Within r²SCAN, Sc2Rh5SiB2 (P4/mbm) is found to have a unit-cell volume (Z = 2) of 257.4 Å³. Within r²SCAN, Y4HfNb2O12 (C2/m) is found to have a unit-cell volume (38 atoms) of 491.7 Å³.